{"compound": "vacancy-ordered double perovskite Rb2SnBr6", "method": "DFT (r2SCAN)", "unit-cell volume [Å³]": 1242, "number of atoms in the cell": 36}
{"compound": "MgAl2O4 spinel", "method": "rigid-ion Morse (force field)", "conventional cell volume (Z = 8) [Å³]": 525.9}
{"compound": "In2WN4", "space_group": "Fd-3m, No. 227", "method": "r2SCAN+rVV10", "unit cell volume [Å³]": 713.4, "number of atoms in the cell": 56}
{"compound": "ordered Mg0.5Zn0.5Se", "space_group": "Cm, No. 8", "method": "DFT (PBEsol)", "conventional cell volume (16 atoms) [Å³]": 387.9}
{"compound": "Cd2SnGeP2Bi2", "space_group": "C2, No. 5", "method": "vdW-DF-C09", "unit cell volume (16 atoms) [Å³]": 472.5, "volume per atom [Å³]": 29.53}
{"compound": "BaSrAu2", "space_group": "P4/mmm, No. 123", "method": "MS-B86bl", "unit-cell volume [Å³]": 121.0, "number of formula units Z": 1, "volume per atom [Å³]": 30.25}
{"compound": "KGaPb2", "space_group": "P4/mmm", "method": "r2SCAN+rVV10", "volume of the conventional unit cell (Z = 2) [Å³]": 263.6}
{"compound": "Mg4NbS4O", "space_group": "Cm, No. 8", "method": "DFT (r2SCAN)", "cell volume [Å³]": 317.5, "number of atoms in the cell": 20, "volume per atom [Å³]": 15.88}
{"compound": "Rb3CoSe3", "space_group": "Cmce, No. 64", "method": "r2SCAN+rVV10", "cell volume V [Å³]": 1874, "number of atoms in the cell": 56}
{"compound": "TiTaCo2Si2", "space_group": "P21/m", "method": "DFT (PBE)", "cell volume V (Z = 2) [Å³]": 158.1, "volume per atom [Å³]": 13.17}
{"compound": "cubic Laves phase CePt2", "method": "BEEF-vdW", "unit-cell volume [Å³]": 483.6, "number of formula units Z": 8}
{"compound": "ScInNb2S8", "space_group": "P2, No. 3", "method": "DFT (PBEsol)", "cell volume [Å³]": 247.1, "number of atoms in the cell": 12}
{"compound": "Fe7Co2", "space_group": "P-3m1, No. 164", "method": "DFT (r2SCAN)", "cell volume (Z = 1) [Å³]": 103.2}
{"compound": "PdIn2", "space_group": "I4/mcm", "method": "DFT (r2SCAN)", "volume of the conventional unit cell (Z = 4) [Å³]": 246.0}
{"compound": "CaMn2O4", "space_group": "Pbcm", "method": "DFT (PBEsol)", "unit cell volume (28 atoms) [Å³]": 297.4, "volume per atom [Å³]": 10.62}
{"compound": "Ca4Ir2PdPtN4", "space_group": "Fmmm, No. 69", "method": "DFT (r2SCAN)", "volume of the conventional unit cell (Z = 4) [Å³]": 806.2, "volume per atom [Å³]": 16.80}